First-principles data

YRhZn (Pnma) was studied in r2SCAN meta-GGA, where its CIE 1976 lightness equals 80, its a* value equals 1, its b* (CIELAB color) equals 1 and its CIELAB chroma C* equals 1.

Electrons in RbBe2F5 (C2, no. 5) was studied in r²SCAN+SOC, where its thermopower S with 1e+18 carriers/cm³ at 900 K equals -568 uV/K, its thermopower S with 1e+19 carriers/cm³ at 900 K equals -370 uV/K and its thermopower S with 1e+20 carriers/cm³ at 900 K equals -183 uV/K.

YZr4O9 (P1, no. 1) was studied in r²SCAN and PBEsol+U (remark: signs depend on the cell's orientation), where its piezo constant e31 equals -0.98 C/m², its piezo constant e32 equals -0.48 C/m², its piezo constant e33 equals -0.22 C/m², its piezo constant e34 equals -0.31 C/m², its piezo constant e35 equals 0.04 C/m² and its piezo constant e36 equals -0.30 C/m².

Within HSE06 hybrid DFT, Hf2TaN (Cmmm) is found to have a wavenumber of the lowest-lying optical phonon at the Brillouin zone centre (negative if imaginary) of 113.3 cm⁻¹.